Task: estimate the HSE06 + SOC result for CB electrons in CaBi2O4 in No. 74.
Answer: Seebeck coefficient at 300 K (doping 1e+18 per cm³) -547 μV/K, Seebeck coefficient at 300 K (doping 1e+19 per cm³) -351 μV/K, Seebeck coefficient at 300 K (doping 1e+20 per cm³) -174 μV/K and Seebeck coefficient at 300 K (doping 1e+21 per cm³) -53 μV/K

Q: What does HSE06 + SOC give for holes in Zn(AsF6)F in Imma?
A: The Seebeck coefficient at 300 K (doping 1e+18 per cm³) is 618 μV/K, the Seebeck coefficient at 300 K (doping 1e+19 per cm³) is 420 μV/K, the Seebeck coefficient at 300 K (doping 1e+20 per cm³) is 231 μV/K and the Seebeck coefficient at 300 K (doping 1e+21 per cm³) is 84 μV/K.

Task: estimate the r2SCAN + SOC result for electrons in CaB4O7 in Pmn21.
Answer: Seebeck coefficient at 300 K (doping 1e+18 per cm³) -594 μV/K, Seebeck coefficient at 300 K (doping 1e+19 per cm³) -396 μV/K, Seebeck coefficient at 300 K (doping 1e+20 per cm³) -209 μV/K and Seebeck coefficient at 300 K (doping 1e+21 per cm³) -67 μV/K

Task: estimate the HSE06 + SOC result for p-type carriers in Cs2Al2Si3O10 in No. 43.
Answer: Seebeck coefficient at 300 K (doping 1e+18 per cm³) 677 μV/K, Seebeck coefficient at 300 K (doping 1e+19 per cm³) 479 μV/K, Seebeck coefficient at 300 K (doping 1e+20 per cm³) 284 μV/K and Seebeck coefficient at 300 K (doping 1e+21 per cm³) 103 μV/K

Task: estimate the HSE06 + SOC result for CB electrons in La3CuSiS7 in No. 173.
Answer: Seebeck coefficient at 300 K (doping 1e+18 per cm³) -530 μV/K, Seebeck coefficient at 300 K (doping 1e+19 per cm³) -333 μV/K, Seebeck coefficient at 300 K (doping 1e+20 per cm³) -149 μV/K and Seebeck coefficient at 300 K (doping 1e+21 per cm³) -21 μV/K

Q: What does r2SCAN + SOC give for p-type carriers in Na2W4O13 in No. 12?
A: The Seebeck coefficient at 300 K (doping 1e+18 per cm³) is 703 μV/K, the Seebeck coefficient at 300 K (doping 1e+19 per cm³) is 504 μV/K, the Seebeck coefficient at 300 K (doping 1e+20 per cm³) is 305 μV/K and the Seebeck coefficient at 300 K (doping 1e+21 per cm³) is 103 μV/K.

Q: What does r2SCAN + SOC give for CB electrons in PbFCl-type CaHCl in No. 129?
A: The Seebeck coefficient at 300 K (doping 1e+18 per cm³) is -447 μV/K, the Seebeck coefficient at 300 K (doping 1e+19 per cm³) is -253 μV/K, the Seebeck coefficient at 300 K (doping 1e+20 per cm³) is -93 μV/K and the Seebeck coefficient at 300 K (doping 1e+21 per cm³) is -23 μV/K.

Q: What does HSE06 + SOC give for p-type carriers in Zr2RuPdSb2 in No. 122?
A: The Seebeck coefficient at 300 K (doping 1e+18 per cm³) is 518 μV/K, the Seebeck coefficient at 300 K (doping 1e+19 per cm³) is 324 μV/K, the Seebeck coefficient at 300 K (doping 1e+20 per cm³) is 155 μV/K and the Seebeck coefficient at 300 K (doping 1e+21 per cm³) is 87 μV/K.

Q: What does r2SCAN + SOC give for holes in IrBr3 in C2/m?
A: The Seebeck coefficient at 300 K (doping 1e+18 per cm³) is 708 μV/K, the Seebeck coefficient at 300 K (doping 1e+19 per cm³) is 510 μV/K, the Seebeck coefficient at 300 K (doping 1e+20 per cm³) is 316 μV/K and the Seebeck coefficient at 300 K (doping 1e+21 per cm³) is 139 μV/K.

Task: estimate the HSE06 + SOC result for CB electrons in Na2SnTeO6 in No. 14.
Answer: Seebeck coefficient at 300 K (doping 1e+18 per cm³) -387 μV/K, Seebeck coefficient at 300 K (doping 1e+19 per cm³) -197 μV/K and Seebeck coefficient at 300 K (doping 1e+20 per cm³) -61 μV/K

Task: estimate the r2SCAN + SOC result for CB electrons in In3AlN4 in No. 8 (remark: The undoped crystal's own electrons and holes change the coefficient by 10 μV/K or more up to 10¹⁸ per cm³ at 900 K, and the second set's often at heavier doping and lower temperature too. Those values hang on the gap, and on giving electrons and holes the same relaxation time. r2SCAN usually makes a gap too narrow. HSE06 gives these bands a gap of 1.42 eV).
Answer: Seebeck coefficient at 300 K (doping 1e+18 per cm³) -215 μV/K, Seebeck coefficient at 300 K (doping 1e+19 per cm³) -74 μV/K and Seebeck coefficient at 300 K (doping 1e+20 per cm³) -23 μV/K

Q: What does r2SCAN + SOC give for p-type carriers in Na2MgPb in No. 194 (remark: The undoped crystal's own electrons and holes change the coefficient by 10 μV/K or more up to 10²⁰ per cm³ at 300 K, up to 10²⁰ at 600 K and up to 10²⁰ at 900 K, and the second set's often at heavier doping and lower temperature too. Those values, of which some even have their sign reversed, hang on the overlap, and on giving electrons and holes the same relaxation time. r2SCAN can close a real gap. HSE06 gives these bands no gap)?
A: The Seebeck coefficient at 300 K (doping 1e+18 per cm³) is 1 μV/K and the Seebeck coefficient at 300 K (doping 1e+21 per cm³) is 20 μV/K.

Task: estimate the r2SCAN + SOC result for p-type carriers in IrP2 in No. 14 (remark: The undoped crystal's own electrons and holes change the coefficient by 10 μV/K or more up to 10¹⁹ per cm³ at 900 K, and the second set's often at heavier doping and lower temperature too. Those values hang on the gap, and on giving electrons and holes the same relaxation time. r2SCAN usually makes a gap too narrow. HSE06 gives these bands a gap of 1.17 eV).
Answer: Seebeck coefficient at 300 K (doping 1e+18 per cm³) 480 μV/K, Seebeck coefficient at 300 K (doping 1e+19 per cm³) 289 μV/K, Seebeck coefficient at 300 K (doping 1e+20 per cm³) 148 μV/K and Seebeck coefficient at 300 K (doping 1e+21 per cm³) 58 μV/K

Q: What does r2SCAN + SOC give for CB electrons in C in No. 166 (remark: The undoped crystal's own electrons and holes change the coefficient by 10 μV/K or more up to 10²⁰ per cm³ at 300 K, up to 10²⁰ at 600 K and up to 10²⁰ at 900 K, and the second set's often at heavier doping and lower temperature too. Those values hang on the overlap, and on giving electrons and holes the same relaxation time. r2SCAN can close a real gap. HSE06 gives these bands no gap)?
A: The Seebeck coefficient at 300 K (doping 1e+18 per cm³) is -5 μV/K, the Seebeck coefficient at 300 K (doping 1e+19 per cm³) is -15 μV/K and the Seebeck coefficient at 300 K (doping 1e+20 per cm³) is -53 μV/K.

Q: What does r2SCAN + SOC give for p-type carriers in SrO2 in No. 139?
A: The Seebeck coefficient at 300 K (doping 1e+18 per cm³) is 712 μV/K, the Seebeck coefficient at 300 K (doping 1e+19 per cm³) is 514 μV/K, the Seebeck coefficient at 300 K (doping 1e+20 per cm³) is 319 μV/K and the Seebeck coefficient at 300 K (doping 1e+21 per cm³) is 142 μV/K.

Task: estimate the r2SCAN + SOC result for CB electrons in MgGeF6 in No. 148.
Answer: Seebeck coefficient at 300 K (doping 1e+18 per cm³) -438 μV/K, Seebeck coefficient at 300 K (doping 1e+19 per cm³) -245 μV/K and Seebeck coefficient at 300 K (doping 1e+20 per cm³) -87 μV/K